Calculated properties

Calculations on D023 HfAl3 (I4/mmm) (on the r2SCAN structure) with RPA yield a cohesive energy of 4.41 eV per atom.
With r2SCAN+rVV10, we obtain for BiMg2VO6 (Pnma, #62) a cohesive energy of 5.34 eV per atom.
Calculations on hexagonal chromium monohydride (P6_3/mmc, #194) with r2SCAN yield a cohesive energy of 2.87 eV per atom.
With diffusion Monte Carlo, we obtain for cubic barium zirconate (geometry optimized with r2SCAN) a cohesive energy of 6.89 eV per atom.